- orthorhombic MnMo$_{2}$Ta$_{3}$ in Cmmm, No. 65: r2SCAN meta-GGA average interband ε₂ between 800 and 2500 nm 33
- monoclinic ZrO$_{2}$, La–F defect pair (La$_{\mathrm{Zr}}$–F$_{\mathrm{i}}$): HSE06 hybrid DFT metastable ε(-/2-) − E$_{v}$ 1.53 eV, metastable E$_{c}$ − ε(-/2-) 3.68 eV
- stannite-type SnHgCu$_{2}$Se$_{4}$, dilute substitutional C impurity at the Se site (CSe): r2SCAN meta-GGA (remark: with a chemical potential of -0.53 eV for the replaced atom) solution enthalpy referenced to the pure solute element 3.61 eV
- CrPd3Pt4 in I4/mmm: r2SCAN meta-GGA unscreened Drude plasma energy 5.31 eV, minimum unscreened ħω_p over polarizations 4.27 eV, −Re(ε)/Im(ε) at a wavelength of 633 nm 0.72, opaque-surface solar absorptance α$_{sol}$ 25 %, visible light transmission (VLT) through a 10 nm film 17 %, hyperbolic bandwidth 0.00 eV
- trigonal YBa in P$\bar{3}$m1, No. 164: DFT (PBEsol) (remark: doubtful) avg. Fermi velocity v$_{F}$ 1.980 10⁵ m/s, ρλ figure of merit for c-axis transport 20.91 10⁻¹⁶ Ω m²
- hexagonal ZnMg$_{2}$ in P$\bar{6}$2m, No. 189: r2SCAN meta-GGA plasma energy ħω_p 5.72 eV, root mean square (RMS) electron velocity on the Fermi surface 9.31 ×10⁵ m/s, electrical resistivity times electron MFP 15.0 ×10⁻¹⁶ Ω m², minimum plasma energy ħω_p 5.49 eV, Drude plasma energy (maximum over directions) 6.14 eV, ρλ product along the best axis 13.7 ×10⁻¹⁶ Ω m²
- rhombohedral CoYSr$_{3}$O$_{6}$ in R$\bar{3}$c, No. 167: r²SCAN+U averaged Sr self-IFC 127 N/m, averaged Y self-IFC 305 N/m, averaged Co self-IFC 398 N/m, averaged O self-IFC 159 N/m
- La5Y3As8 in R-3m: HSE06 hybrid DFT calculated band gap 0.0 eV
- tetragonal NaClF in I4/mmm, No. 139, (110)-plane biaxial strain: +0.8%: SCAN calculated band gap 2.4 eV
- orthorhombic Zn$_{11}$Sr$_{3}$ in Immm, No. 71: r2SCAN meta-GGA CIELAB lightness L* 85, a* value 0.00, CIELAB yellow-blue coordinate b* -2, chroma in the CIE L*a*b* colour space 2
- MoNiPt2 in Pmmn: r2SCAN meta-GGA Fermi-level density of states 0.89 per eV per atom
- ZrN on diamond(001): r²SCAN with HSE06 band edges (remark: this method failed its lab check) E$_{c}$ − E$_{F}$ at the interface 4.57 eV, E$_{F}$ − E$_{v}$ at the interface 0.73 eV
- orthorhombic NpCuCsTe$_{3}$ in Cmcm, No. 63: r²SCAN+rVV10 energy above the hull (EAH) 0.0 meV per atom, crystal binding energy relative to isolated atoms 3.91 eV atom⁻¹, theoretical density 6.55 g/cm^3, formation enthalpy with spin-orbit coupling -1.013 eV atom⁻¹
- rhombohedral Rb$_{2}$PtO$_{6}$H$_{6}$ in R$\bar{3}$, No. 148: r2SCAN meta-GGA hole eff. mass (ab plane) 11 m₀, hole effective mass along c 8.1 m₀
- monoclinic Mo$_{3}$FeS$_{8}$ in Pm, No. 6, double counting: fixed, bands: r2scan, kelvin: 600: r²SCAN+DMFT at 600 K with a fixed double counting, paramagnetic charge gap of the paramagnetic DMFT solution 0.0 eV, maximum persistent local magnetic moment along one axis in the paramagnetic state (DMFT) 0.57 Bohr magnetons, maximum instantaneous local moment along a single axis (DMFT) 1.76 Bohr magnetons
- tetragonal Ga$_{5}$Rh$_{4}$Nb in P4/mmm, No. 123: r2SCAN meta-GGA principal EFG component V$_{zz}$ at the Nb site 6.42 ×10²¹ V/m², EFG asymmetry (Nb) 0.00, magnitude of e²qQ/h at the Nb site 49.7 MHz, max. NQR freq. (Nb) 8.28 MHz
- monoclinic Rb$_{5}$Cl$_{2}$F$_{3}$ in C2/m, No. 12: r²SCAN+rVV10 energy above the hull (EAH) 25 meV per atom, crystal binding energy relative to isolated atoms 3.58 eV atom⁻¹, theoretical density 3.38 g/cm^3
- tetragonal Sr$_{3}$BaSb$_{2}$O in I4mm, No. 107: r²SCAN+rVV10 and r²SCAN phonon frequency ω of the mode with the highest Raman intensity 87 1/cm, area % of the strongest Raman peak 22, Raman efficiency dS/dΩ of the most intense line 330 ×10⁻⁹ per cm per sr, total Raman scattering efficiency 1500 ×10⁻⁹ per cm per sr, average electronic contribution to the dielectric constant 7.38
- orthorhombic FeMnNb in Imma, No. 74: MACE-MPA-0 (machine-learned potential) lowest zone-center optical phonon frequency (negative if imaginary) 91.59 1/cm
- monoclinic TaON in C2/m, No. 12, substitutional Co impurity at the Ta site (CoTa), Wyckoff 4i, at 0.19 0 0.8 in direct coordinates: r²SCAN with HSE06 band edges unpaired-spin count for q = +2 0.00, unpaired-spin count for q = +1 1, unpaired-spin count for q = 0 2, unpaired-spin count for q = -1 1, unpaired-spin count for q = -2 0.00, unpaired-spin count for q = -3 3
- monoclinic Ni$_{2}$CoLa$_{8}$ in C2/m, No. 12: r2SCAN meta-GGA atomic volume 31 Å³/atom
- tetragonal Rh$_{5}$TiP in P4/mmm, No. 123: r2SCAN meta-GGA CIELAB lightness L* 79, a* value 1, CIELAB yellow-blue coordinate b* -7, chroma in the CIE L*a*b* colour space 7
- monoclinic FeIF$_{3}$ in P2$_{1}$/c, No. 14: r²SCAN with spin–orbit coupling m$_{orb}$(I) for M ∥ b -0.002 Bohr magnetons
- Cu2MnSiTe4 in I-42m: r²SCAN+rVV10 c$_{V}$(298 K) 0.262 J g⁻¹ K⁻¹
- orthorhombic ordered CaHf$_{0.5}$Ti$_{1.5}$Ir$_{2}$ in C222, No. 21: MACE-MPA-0 (machine-learned potential) ΔE$_{f}$ -0.7 eV atom⁻¹
- tetragonal AgIrY$_{2}$C in P4/mmm, No. 123: r2SCAN meta-GGA plasma energy ħω_p 3.95 eV, root mean square (RMS) electron velocity on the Fermi surface 6.43 ×10⁵ m/s, electrical resistivity times electron MFP 20.8 ×10⁻¹⁶ Ω m², minimum plasma energy ħω_p 3.83 eV, Drude plasma energy (maximum over directions) 4.16 eV, ρλ product along the best axis 18.4 ×10⁻¹⁶ Ω m²
- tetragonal RhY$_{2}$Si$_{2}$ in P4/mbm, No. 127: r2SCAN meta-GGA reflectivity for light of wavelength 450 nm 48 %, reflectivity for light of wavelength 550 nm 46 %, reflectivity for light of wavelength 633 nm 44 %, reflectivity for light of wavelength 650 nm 44 %
- GeHfN2O in Cm: HLE17 (remark: doubtful) orientationally averaged effective hole mass (harmonic average) 1.928 m₀
- tetragonal Ag$_{3}$AsS$_{4}$ in I$\bar{4}$2m, No. 121: SevenNet-0 (machine-learned potential) ΔE$_{f}$ -0.1 eV atom⁻¹
- tetragonal GaFe$_{9}$Ge$_{2}$ in I4/mmm, No. 139: r2SCAN meta-GGA theoretical density 8.18 g/cm^3, energy above the lowest-energy combination of other phases 52 meV per atom, crystal binding energy relative to isolated atoms 4.42 eV atom⁻¹, density of states at the Fermi energy 0.60 per eV per atom
- Sc4NiCu3 in P4/mmm: r2SCAN meta-GGA bulk elastic modulus 101 GPa
- tetragonal TiZrMg in P4/nmm, No. 129: r2SCAN meta-GGA CIELAB lightness L* 83, a* value 0.00, CIELAB yellow-blue coordinate b* 1, chroma in the CIE L*a*b* colour space 1